Computed values

FrCeZnSe3 in Cmcm by r2SCAN+rVV10 => mean Bader charge (Fr) 0.82 e, mean Bader charge (Ce) 1.80 e, mean Bader charge (Zn) 0.72 e, mean Bader charge (Se) -1.11 e